{"formula": "Y5N3O3", "sg": "Pmm2, no. 25", "xc": "SevenNet-l3i5 (machine-learned potential)", "volume of the conventional unit cell (11 atoms) [Å³]": 227.3}
{"formula": "BaSrZnAs2", "sg": "Cmc21, no. 36", "xc": "PBEsol", "volume of the conventional unit cell (20 atoms) [Å³]": 556.0}
{"formula": "BaCuZnGa2", "sg": "I-4m2, no. 119", "xc": "rMS-RPBEl", "volume of the conventional unit cell (10 atoms) [Å³]": 216.1}
{"formula": "TiWNiAl", "sg": "F-43m, no. 216", "xc": "optB88-vdW", "volume of the conventional unit cell (16 atoms) [Å³]": 229.9}
{"formula": "Pd4Au5", "sg": "Immm, no. 71", "xc": "r²SCAN", "volume of the conventional unit cell [Å³]": 293.8, "number of formula units Z": 2, "volume per atom [Å³]": 16.32}
{"formula": "MoTe2", "sg": "P63mc", "xc": "r2SCAN+rVV10", "volume of the conventional unit cell (Z = 4) [Å³]": 312.9}
{"formula": "Cr5Nb2W2O18", "sg": "P42nm, no. 102", "xc": "r2SCAN+U", "volume of the conventional unit cell (Z = 2) [Å³]": 576.2}
{"formula": "YScInN3", "sg": "Imm2, no. 44", "xc": "PBEsol", "volume of the conventional unit cell (Z = 2) [Å³]": 151.8}